Calculated properties

Crystal	Symmetry	Case	Functional	Result
Ho3Ni2Sn3	Cmcm	-	DFT-r2SCAN	volume 21.6 Å³/atom
NaLa4AuO8	Cmmm	-	DFT-r2SCAN	volume 15.2 Å³/atom
AgInTe2	I-42d	(110) surface	HSE06, as a correction to r2SCAN+rVV10	surface ionisation energy by HSE06 5.45 eV; surface electron affinity by HSE06 4.46 eV
Pt2O3	Cccm	-	DFT-r2SCAN	density 11.29 g/cm³; energy above competing phases 123 meV/atom; cohesive energy 4.44 eV/atom; states at Fermi level 0.40 per eV per atom
C7H5Br2NO	P212121	-	r2SCAN+rVV10	field gradient Vzz (O) -14.1 ×10²¹ V/m²; field gradient's asymmetry (O) 0.26; quadrupole coupling size (O) 8.72 MHz; highest NQR line (O) 2.58 MHz; field gradient Vzz (N) -7.87 ×10²¹ V/m²; field gradient's asymmetry (N) 0.42
Cu2CdSnTe2S2 (010)	Fmm2	-	DFT-r2SCAN	surface energy 0.32 J/m2
CuC4N2H4Cl2	C2/m	-	r2SCAN+rVV10	net magnetic moment 0.00 μB/atom
Ca3Ga2P4	C2/c	-	DFT-r2SCAN	mean Bader charge (Ca) 1.46 e; mean Bader charge (Ga) 0.82 e; mean Bader charge (P) -1.50 e
Ag2SnBi	P3m1	-	DFT-PBEsol	density of states within about 0.4 eV of the Fermi level 0.400 states/eV per atom
CaZn2Cu4	I4/mmm	-	PET-OMAD-S (machine-learned potential)	elastic constant C44 29.29 GPa; Poisson's ratio (Hill average) 0.325; longitudinal speed of sound in a polycrystal 4.471 km/s; transverse speed of sound in a polycrystal 2.275 km/s; elastic Debye temperature 313.2 K
Sr2Zn3In	Cm	-	DFT-r2SCAN	field gradient Vzz (In) 5.00 ×10²¹ V/m²; field gradient's asymmetry (In) 0.28; quadrupole coupling size (In) 93.4 MHz; highest NQR line (In) 15.5 MHz
Cu2Ag5	I4/mmm	-	DFT-r2SCAN	resistivity times mean free path along worst axis 9.08 ×10⁻¹⁶ Ω m²